First-principles data

In₂CuSc₆ (space group P6̄2m, no. 189); r²SCAN; log moment slope with log volume: -0.15; hydrostatic bulk modulus: 70.7 GPa
RhCu₂Br₆ (space group R3̄, no. 148); PBEsol; density of states within about 0.2 eV of the Fermi level: 0.792 states/eV per atom; spin polarisation near the Fermi level: -99.09 %; largest spin moment on one atom: 0.284 μB